Simulation summary

Formula; Symmetry; Functional; Result
ScHfPt6; P6_3/mmc, no. 194; DFT (PBE); cell volume V (Z = 2) 260.8 Å³
FePdNi2; P4/mmm, no. 123; DFT (PBEsol); "cell volume V 47.16 Å³; number of atoms in the cell 4"
Sr3Ga2As4; C2/c, no. 15; DFT (PBEsol); "cell volume V 948.3 Å³; number of atoms in the cell 36"
zinc-blende GaN; F-43m, no. 216; PET-MAD-S 1.6 (machine-learned potential); "cell volume V 90.97 Å³; number of formula units Z 4"
ZrPd5Ge; P4/mmm, no. 123; DFT (r2SCAN); "cell volume V 112.9 Å³; number of formula units Z 1"
ZrSn3Si4S2O14; Pm, no. 6; DFT (PBE); cell volume V (Z = 1) 318.4 Å³
Li2BiSbS4; P2/m; DFT (PBEsol); "cell volume V 162.3 Å³; number of formula units Z 1"
CoNi12Ag3; P4/mmm; PET-OMat-S (machine-learned potential); "cell volume V 192.1 Å³; number of atoms in the cell 16"
CaPdAuAg; I-4m2, no. 119; r²SCAN+SOC; "cell volume V 149.0 Å³; number of atoms in the cell 8"
La3SmInBiAs3; P4/nmm, no. 129; DFT (r2SCAN); "cell volume V 542.2 Å³; number of atoms in the cell 18"
TbPtAs; F-43m, no. 216; DFT (r2SCAN); "cell volume V 262.2 Å³; number of atoms in the cell 12; volume per atom 21.85 Å³"
AuGa4AlSb6; P3m1; vdW-DF2; "cell volume V 395.7 Å³; number of atoms in the cell 12; volume per atom 32.97 Å³"
Ca5MgO6; C2/m, no. 12; r²SCAN+rVV10; "cell volume V 310.8 Å³; number of atoms in the cell 24"
MgIn2Se4; I-4, no. 82; PET-MAD-S 1.6 (machine-learned potential); cell volume V (14 atoms) 403.2 Å³
ScZn2Ge; P4/mmm, no. 123; DFT (PBEsol); "cell volume V (4 atoms) 63.92 Å³; volume per atom 15.98 Å³"
rhombohedral Sb; -; DFT (PBEsol); "cell volume V (hexagonal axes) 178.5 Å³; number of atoms in the cell 6; volume per atom 29.75 Å³"